hexagonal Sc$_7$Ti [P$\bar{6}$m2] was studied in PBEsol+DMFT, where its electronic specific heat coefficient equals 46.952 mJ/(mol K²).

Within PBEsol+DMFT, orthorhombic Co$_2$Pt [Cmcm] (-3.6% uniaxial strain along [100], other dimensions held) is found to have an electronic specific heat coefficient of 44.70 mJ/(mol K²).

VFeCoNi [Pmmm] was studied in PBEsol+DMFT, where its electronic specific heat coefficient equals 23.148 mJ/(mol K²).

hexagonal Ti$_3$N [P6$_3$22] was studied in PBEsol+DMFT, where its electronic specific heat coefficient equals 4.176 mJ/(mol K²).

MnFe2Ni [P4mm] was studied in PBEsol+DMFT, where its electronic specific heat coefficient equals 45.84 mJ/(mol K²).

TaCo5 [Cmmm] was studied in PBEsol+DMFT, where its electronic specific heat coefficient equals 56.736 mJ/(mol K²).

Within PBEsol+DMFT, rhombohedral Hf$_2$MnOs$_3$ [R$\bar{3}$m] (on the lattice of Hf2MnFe3) is found to have an electronic specific heat coefficient of 16.176 mJ/(mol K²).

orthorhombic CoCu$_3$Ti$_3$Al [C222] was studied in PBEsol+DMFT, where its electronic specific heat coefficient equals 35.888 mJ/(mol K²).

Within PBEsol+DMFT, Mg3YScCo2 intermetallic [C2/m] is found to have an electronic specific heat coefficient of 14.602 mJ/(mol K²).

the (110) tetragonal HfTiAg$_2$ surface [P4mm] (4.7 Å film) was studied in PBEsol+DMFT, where its electronic specific heat coefficient equals 21.192 mJ/(mol K²).

Within PBEsol+DMFT, cubic TiGe [P2$_1$3] is found to have an electronic specific heat coefficient of 5.822 mJ/(mol K²).

the (11$\bar{2}$0) rhombohedral In$_2$AuCoSb$_2$ surface [R$\bar{3}$m] (4.4 Å film) was studied in PBEsol+DMFT, where its electronic specific heat coefficient equals 9.360 mJ/(mol K²).

Within PBEsol+DMFT, tetragonal MgSc$_7$Rh$_2$Ag$_6$ [I4mm] is found to have an electronic specific heat coefficient of 27.74 mJ/(mol K²).

Within PBEsol+DMFT, tetragonal Ti$_3$Co$_2$Ag [P4/mmm] is found to have an electronic specific heat coefficient of 29.370 mJ/(mol K²).

Within PBEsol+DMFT, a slab model of the (0001) surface of Ti$_6$Bi$_2$N (about 14 Å thick (on the ordered crystal's own axes), with Sc for the outermost Bi) is found to have an electronic specific heat coefficient of 50.652 mJ/(mol K²).

Within PBEsol+DMFT, trigonal Ti$_3$VC$_2$Sb$_2$ [P3m1] is found to have an electronic specific heat coefficient of 9.856 mJ/(mol K²).

Within PBEsol+DMFT, Y2Ru6Al3B [P-6m2] is found to have an electronic specific heat coefficient of 44.32 mJ/(mol K²).

Within PBEsol+DMFT, HfFeIrIn [F-43m] (-2.4% biaxial strain in the (110) plane) is found to have an electronic specific heat coefficient of 2.460 mJ/(mol K²).

Ba2Pd3P3 [Immm] was studied in PBEsol+DMFT, where its electronic specific heat coefficient equals 7.456 mJ/(mol K²).

orthorhombic Ir$_3$RuO$_8$ [Immm] was studied in PBEsol+DMFT, where its electronic specific heat coefficient equals 17.77 mJ/(mol K²).

Within PBEsol+DMFT, rhombohedral RbRuO$_3$ [R$\bar{3}$m] is found to have an electronic specific heat coefficient of 7.565 mJ/(mol K²).

Within PBEsol+DMFT, tetragonal Ni$_5$Pt$_3$ [I$\bar{4}$m2] is found to have an electronic specific heat coefficient of 68.888 mJ/(mol K²).

Within PBEsol+DMFT, hexagonal PtNi$_3$ [P6$_3$/mmc] is found to have an electronic specific heat coefficient of 46.44 mJ/(mol K²).

cubic TiCo$_2$Al [Fm$\bar{3}$m] (on the lattice of TiAg2Al) was studied in PBEsol+DMFT, where its electronic specific heat coefficient equals 51.92 mJ/(mol K²).

tetragonal ScCr$_2$Ga$_4$ [I4/mmm] was studied in PBEsol+DMFT, where its electronic specific heat coefficient equals 19.138 mJ/(mol K²).

The (11-20) surface of HfTiN2 [R-3m] (4.6 Å film) was studied in PBEsol+DMFT, where its electronic specific heat coefficient equals 6.084 mJ/(mol K²).

cubic Cu$_5$O$_8$ [F$\bar{4}$3m] was studied in PBEsol+DMFT, where its electronic specific heat coefficient equals 59.40 mJ/(mol K²).

Within PBEsol+DMFT, NbS2 [Cm] is found to have an electronic specific heat coefficient of 7.458 mJ/(mol K²). Measurements on NbS2 (phase not stated) find a Sommerfeld coefficient of 10.71 mJ/(mol K²).

Within PBEsol+DMFT, tetragonal Ni$_4$Ag$_5$ [I4/mmm] is found to have an electronic specific heat coefficient of 58.284 mJ/(mol K²).

trigonal YNi$_2$P$_2$ [P$\bar{3}$m1] was studied in PBEsol+DMFT, where its electronic specific heat coefficient equals 9.450 mJ/(mol K²).

the (110) tetragonal YCrO$_4$ surface [I4$_1$/amd] (5.0 Å film) was studied in PBEsol+DMFT, where its electronic specific heat coefficient equals 42.480 mJ/(mol K²).

RuCo5Cu2 [P-6m2] (+2.25% shear strain between [11-20] and [0001]) was studied in PBEsol+DMFT, where its electronic specific heat coefficient equals 82.32 mJ/(mol K²).